* HfNbN (Pmn21): HSE heat of formation -1.19 eV per atom
* SmNiSb2 (No. 129): r²SCAN heat of formation -0.80 eV per atom